Simulation summary

Compound, Space group, System, Theory, Calculated band gap [eV]
Ba2GeP2, P2_1/c, -, G0W0 with spin-orbit coupling, 1.07
Zn3In, I4/mmm, fixed Pd3In cell, DFT-PBEsol, 0.00
RbTlInNbTe4, I222, fixed CsTlInNbTe4 cell, PBE0, 2.40
La2Zn2O5, Pnma, -, DFT (r2SCAN), 2.27